Computed values

crystal, space group, case, method, lower of the electron and hole barriers from rutile TiO2 at the HSE06 level [eV], HSE06 hole injection barrier from rutile TiO2 [eV], HSE06 conduction band offset at the most stable surface relative to rutile TiO2 [eV]
copper(I) tetracyanoborate, #215, (110)-oriented surface, "band alignment (HSE06, as a correction to r2SCAN+rVV10)", -0.09, -0.09, 1.54